Computed values

compound  space group  system  theory  remark  result
BaHfIrAl  #216  -  PBEsol  -  min. optical phonon freq. at Γ (imag. as negative) 92.07 cm-1; reflectance R at λ = 589 nm 64.33 %; 589 nm refractive index 4.138; k (589 nm) 4.473; energy at which optical absorption first reaches 10 per micrometre 0.815 eV
TaNi₂B₂  #139  -  SevenNet-l3i5 (machine-learned potential)  -  min. optical phonon freq. at Γ (imag. as negative) 144.9 cm-1
GaSb₃Se₃Te₃  #6  -  r²SCAN+rVV10  -  min. optical phonon freq. at Γ (imag. as negative) -49.34 cm-1
RbTlTe  R3m  -  PET-OMAD-S (machine-learned potential)  -  min. optical phonon freq. at Γ (imag. as negative) 63.68 cm-1
ZrMg₂Ga  #139  -  PBEsol  -  min. optical phonon freq. at Γ (imag. as negative) 107.4 cm-1
Pb₂SnSSe₂  #164  +2% (101̄0) biaxial strain  PBEsol  -  min. optical phonon freq. at Γ (imag. as negative) 19.27 cm-1
inverse Heusler Mn₂RuSn  -  -  PET-OMat-S (machine-learned potential)  -  min. optical phonon freq. at Γ (imag. as negative) 145.9 cm-1
Mo2RhAg  Pmmm  -  PET-OMat-S (machine-learned potential)  -  min. optical phonon freq. at Γ (imag. as negative) 100.8 cm-1
Ta₂MoGa  #123  -  PET-MAD-S 1.6 (machine-learned potential)  -  min. optical phonon freq. at Γ (imag. as negative) 86.84 cm-1
TiCu₂Al  #225  +3% strain along [110], no Poisson relaxation  EAM (force field)  -  min. optical phonon freq. at Γ (imag. as negative) 136.6 cm-1
YNiAs  #186  lattice fixed to that of YPdAs  PBEsol  -  min. optical phonon freq. at Γ (imag. as negative) 76.82 cm-1
Ru6AlSi  P4/mmm  -  PET-OMat-S (machine-learned potential)  -  min. optical phonon freq. at Γ (imag. as negative) -54.31 cm-1
Pt5Au  P4/mmm  -  HSE06  -  min. optical phonon freq. at Γ (imag. as negative) 52.49 cm-1
PtIr₂Cu₃  #187  lattice fixed to that of PtNi₂Cu₃  PBEsol  -  min. optical phonon freq. at Γ (imag. as negative) 52.55 cm-1
CdNbNi₂  #123  lattice fixed to that of CdNbPt₂  HSE06  -  min. optical phonon freq. at Γ (imag. as negative) 63.98 cm-1
YAgS₂  #19  lattice fixed to that of YAgSe₂  PET-OMat-S (machine-learned potential)  doubtful  min. optical phonon freq. at Γ (imag. as negative) 17.12 cm-1